Within r2SCAN+U, NaFePO₄F (C2/c) is found to have a volume of the unit cell (32 atoms) of 362.9 Å³.

ScSBr (C2/m) was studied in HSE06+D3(BJ), where its unit cell volume equals 320.8 Å³ and its number of atoms in the cell equals 12.

WMoSr₄O₈ (Cmmm) was studied in r²SCAN, where its cell volume V equals 401.8 Å³ and its number of formula units Z equals 2.

TiO2 (I-42d) was studied in r²SCAN, where its unit cell volume equals 567.0 Å³ and its number of atoms in the cell equals 36.

Within r²SCAN, Ti2TaNbGe4As4 (I4mm) is found to have a unit cell volume (24 atoms) of 402.2 Å³ and a volume per atom of 16.76 Å³.

La3Au2Sn4 (C2/m) was studied in SevenNet-0 (machine-learned potential), where its volume of the conventional unit cell equals 510.1 Å³ and its number of atoms in the cell equals 18.

Within r²SCAN, Nb₂NiO₆ (Pbcn) is found to have a conventional cell volume (Z = 4) of 400.3 Å³ and a volume per atom of 11.12 Å³.

Within r²SCAN, PbPd₂Ho (P6₃/mmc) is found to have a unit cell volume (16 atoms) of 325.1 Å³.

Within r²SCAN, ReCo₂N₃ (P4/mmm) is found to have a volume of the conventional unit cell (6 atoms) of 58.92 Å³.

Within r²SCAN, TcP₂O₇ (I4̄2d) is found to have a cell volume of 494.8 Å³ and a number of atoms in the cell of 40.

Within GGA-PBEsol, alpha-quartz GeO₂ (P3₂21) is found to have a unit cell volume of 122.6 Å³, a number of formula units Z of 3 and a volume per atom of 13.62 Å³.

Within LAK, SnSi₃ (P3m1) is found to have a volume of the conventional unit cell (8 atoms) of 193.3 Å³.